1. Co$_2$NiGa (P4/mmm), parallel magnetic moments: DFT (PBEsol) cell parameter a 3.466 angstrom, length of lattice vector c 3.677 angstrom, D$_{calc}$ 9.257 g/cc, mean nearest-neighbour (NN) spacing 2.451 angstrom
2. shandite Co$_3$InSnS$_2$: r2SCAN meta-GGA electronic density of states at the Fermi level N(E$_F$) 0.14 per eV per atom
3. LiMgAl$_3$H$_{12}$ (P2$_1$/c): r2SCAN meta-GGA effective electron mass along a* 1.1 m_e, electron effective mass m$_e$* along the c direction 1.7 m_e, electron effective mass along [010] 2.2 m_e
4. Bi$_2$CoSnO$_6$ (P2$_1$/c): HSE06 hybrid DFT largest sphere-integrated Co moment magnitude 2.64 μ_B